crystal; space group; case; functional; result
Co3AgCu2; P3m1; -; MACE-MPA-0 (machine-learned potential); bulk modulus 143 GPa
Mg2Si5N8; Cc; 300 K; r²SCAN; "lattice thermal conductivity within one 100 nm grain (a) 5.0 W/(m K); lattice thermal conductivity within one 100 nm grain (b) 4.2 W/(m K); lattice thermal conductivity within one 100 nm grain (c) 5.2 W/(m K)"